Computed values

Crystal & Symmetry & Method & Result \\
\hline
diamond (C) & - & LCBOP (force field) & volume of the unit cell 45.32 Å³; number of atoms in the cell 8 \\
FeTa$_{2}$O$_{6}$ & C2/m & r2SCAN meta-GGA & volume of the unit cell (18 atoms) 222.6 Å³; volume per atom 12.36 Å³ \\
Zn$_{2}$SiSe$_{4}$ & I$\bar{4}$2d & r2SCAN meta-GGA & volume of the unit cell (Z = 4) 652.9 Å³; volume per atom 23.32 Å³ \\
Sc2Pt2BiSb & P-4m2 & BEEF-vdW & volume of the unit cell (6 atoms) 137.0 Å³ \\